First-principles data

Compound & Space group & Functional & Result \\
\hline
C19H15NO4 & P-1 & r2SCAN+rVV10 & mean Bader charge (C) 0.26 e; mean Bader charge (H) 0.08 e; mean Bader charge (O) -1.20 e; mean Bader charge (N) -1.27 e \\
Y$_2$ScAl$_2$ & Immm & r2SCAN meta-GGA & mean Bader charge (Y) 1.43 e; mean Bader charge (Sc) 1.08 e; mean Bader charge (Al) -1.97 e \\
PdPtB & Fdd2 & r2SCAN meta-GGA & mean Bader charge (Pd) 0.02 e; mean Bader charge (Pt) -0.34 e; mean Bader charge (B) 0.32 e \\
La$_3$Ni$_8$Ga & R3m & r2SCAN meta-GGA & mean Bader charge (La) 1.19 e; mean Bader charge (Ni) -0.45 e; mean Bader charge (Ga) 0.01 e \\